At the a learned potential, harmonic, on a structure that the potential relaxed and DFT didn't level, RuIrSb2 in P21/m (element: Sb) shows an edge ratio ν_high/ν_low of the lowest-lying vibrational band gap predicted by an ML potential (1 for a gapless spectrum) of 1, a zero-point energy from a machine-learned potential of 28.9 meV atom⁻¹, a vibrational entropy at 298 K from a machine-learning potential of 138.8 J/(mol K), an average vibrational frequency of Sb from a machine-learning potential of 163 1/cm and a MLIP-predicted per-axis RMS thermal displacement of Sb atoms at 298 K of 0.063 angstrom.

According to PET-MAD, harmonic (on a structure that the potential relaxed and DFT didn't), KSrAs in P63/mmc (at: M) has an edge ratio ν_high/ν_low of the lowest-lying vibrational band gap predicted by an ML potential (1 for a gapless spectrum) of 1, a zero-point energy from a machine-learned potential of 20.4 meV atom⁻¹, a vibrational entropy at 298 K from a machine-learning potential of 128.4 J/(mol K), a MLIP harmonic C_V(298 K) of 72.9 J/(mol K) and an ω_min(M) (MLIP, negative if imaginary) of 27 1/cm.

According to a learned potential, harmonic, on a structure that the potential relaxed and DFT didn't, P4O7S in Pmc21 has an edge ratio ν_high/ν_low of the lowest-lying vibrational band gap predicted by an ML potential (1 for a gapless spectrum) of 1.02, a zero-point energy from a machine-learned potential of 93.3 meV atom⁻¹ and a vibrational entropy at 298 K from a machine-learning potential of 192 J/(mol K).

At the PET-MAD, harmonic (on a structure that the potential relaxed and DFT didn't) level, KGeBr3 in P213 shows an edge ratio ν_high/ν_low of the lowest-lying vibrational band gap predicted by an ML potential (1 for a gapless spectrum) of 1.06, a zero-point energy from a machine-learned potential of 17.2 meV atom⁻¹, a vibrational entropy at 298 K from a machine-learning potential of 259.0 J/(mol K) and a MLIP harmonic C_V(298 K) of 122.0 J/(mol K).

At the a learned potential, harmonic, on a structure that the potential relaxed and DFT didn't level, Bi4Re2O13 in Pc shows an edge ratio ν_high/ν_low of the lowest-lying vibrational band gap predicted by an ML potential (1 for a gapless spectrum) of 1.05, a zero-point energy from a machine-learned potential of 61.9 meV atom⁻¹ and a vibrational entropy at 298 K from a machine-learning potential of 532 J/(mol K).

At the a learned potential, harmonic, on a structure that the potential relaxed and DFT didn't level, SrCa2Br6 in Pbcn shows an edge ratio ν_high/ν_low of the lowest-lying vibrational band gap predicted by an ML potential (1 for a gapless spectrum) of 1.04, a zero-point energy from a machine-learned potential of 20.9 meV atom⁻¹ and a vibrational entropy at 298 K from a machine-learning potential of 407.7 J/(mol K).

At the a learned potential, harmonic, on a structure that the potential relaxed and DFT didn't level, BaBe2(PO4)2 in C2/c (element: Ba) shows an edge ratio ν_high/ν_low of the lowest-lying vibrational band gap predicted by an ML potential (1 for a gapless spectrum) of 1.02, a zero-point energy from a machine-learned potential of 102.2 meV atom⁻¹, a vibrational entropy at 298 K from a machine-learning potential of 192 J/(mol K), an average vibrational frequency of Ba from a machine-learning potential of 99 1/cm and a MLIP-predicted per-axis RMS thermal displacement of Ba atoms at 298 K of 0.085 angstrom.

At the a learned potential, harmonic, on a structure that the potential relaxed and DFT didn't level, Cs2NaIrI6 in P-3m1 (element: Cs) shows an edge ratio ν_high/ν_low of the lowest-lying vibrational band gap predicted by an ML potential (1 for a gapless spectrum) of 1.24, a zero-point energy from a machine-learned potential of 16.5 meV atom⁻¹, a vibrational entropy at 298 K from a machine-learning potential of 514 J/(mol K), an average vibrational frequency of Cs from a machine-learning potential of 46 1/cm and a MLIP-predicted per-axis RMS thermal displacement of Cs atoms at 298 K of 0.207 angstrom.